Q: What does r²SCAN give for Ti2MoAl (Fm-3m)?
A: The wavelength (dip in reflectance) is 420 nm and the reflectance (dip in reflectance) is 51 %.

Task: estimate the r²SCAN result for Ca₂ZrTiAs₄ (P2/m).
Answer: wavelength (dip in reflectance) 520 nm and reflectance (dip in reflectance) 31 %

Task: estimate the r2SCAN+rVV10 result for HfTeSe (P3m1).
Answer: wavelength (dip in reflectance) 410 nm and reflectance (dip in reflectance) 20 %

Task: estimate the r²SCAN result for TmCo₂Si₂ (I4/mmm).
Answer: wavelength (dip in reflectance) 480 nm and reflectance (dip in reflectance) 38 %

Task: estimate the r²SCAN result for DyNiAl (P-62m).
Answer: wavelength (dip in reflectance) 720 nm and reflectance (dip in reflectance) 49 %

Task: estimate the r²SCAN result for ScHfZn4 (F-43m).
Answer: wavelength (dip in reflectance) 390 nm and reflectance (dip in reflectance) 36 %

Q: What does r²SCAN give for BaCu₄Al₂ (I4/mcm)?
A: The wavelength (dip in reflectance) is 420 nm and the reflectance (dip in reflectance) is 45 %.

Task: estimate the r2SCAN+rVV10 result for Cu2VSe4 (P-42m).
Answer: wavelength (dip in reflectance) 550 nm and reflectance (dip in reflectance) 28 %